Computed values

At the the RPA on the spins' coupling (on r2SCAN+U's orbitals) level, beta-Cu(H2PO2)2 (remark: too small to rank the orders) shows a FM stabilisation energy in the random-phase approximation (RPA) of 0.0 meV per magnetic atom.